When CuMn₃Au₈ [C2/m, monoclinic] is calculated with GGA-PBEsol, the conventional cell volume (24 atoms) is 379.9 Å³.
When BaNiP2 [Pmma] is calculated with r²SCAN, the conventional cell volume (8 atoms) is 191.8 Å³.
When ZrS [Cmcm, orthorhombic] is calculated with OFR2, the conventional cell volume is 139.2 Å³, the number of atoms in the cell is 8 and the volume per atom is 17.40 Å³.
When TaZrC₂ [R-3m, rhombohedral] is calculated with LDA, the conventional cell volume (hexagonal axes, Z = 3) is 138.5 Å³ and the volume per atom is 11.54 Å³.
When CaPdO3 [P63/mmc] is calculated with r²SCAN, the conventional cell volume is 126.5 Å³ and the number of atoms in the cell is 10.
We ran r2SCAN+rVV10 on CrReO4 [C2/m] and found that its conventional cell volume (Z = 4) is 243.6 Å³.
When Ba5In6O14 [Cmc21] is calculated with r²SCAN, the conventional cell volume is 1918 Å³ and the number of atoms in the cell is 100.
When TeSe₅ [C2, monoclinic] is calculated with GGA-PBE, the conventional cell volume (12 atoms) is 353.4 Å³.
We ran HSE on TiIn₈CaNa₁₀S₂₀ [P2/m, monoclinic] and found that its conventional cell volume (Z = 1) is 842.4 Å³ and its volume per atom is 21.06 Å³.
We ran PET-OMat-S (machine-learned potential) on CuVTe₂ [P2₁/m, monoclinic] and found that its conventional cell volume is 184.6 Å³, its number of formula units Z is 2 and its volume per atom is 23.07 Å³.
When Y₂SrSe₄ [P2/m, monoclinic] is calculated with HSE, the conventional cell volume (7 atoms) is 212.1 Å³.
We ran GGA-PBEsol on PbSnS3 [Cmcm] and found that its conventional cell volume (Z = 4) is 454.4 Å³.
We ran GGA-PBEsol on WHf₆Si [Pm-3, cubic] and found that its conventional cell volume is 153.7 Å³ and its number of atoms in the cell is 8.
We ran r2SCAN+rVV10 on Sc5Ge2Te2 [Cmce] and found that its conventional cell volume (Z = 4) is 780.5 Å³.
We ran r²SCAN on MoCsBr₄ [P2/m, monoclinic] and found that its conventional cell volume is 1297 Å³ and its number of formula units Z is 6.
We ran GGA-PBEsol on SrZrN2 [R-3m] and found that its conventional cell volume (hexagonal axes, 12 atoms) is 171.4 Å³.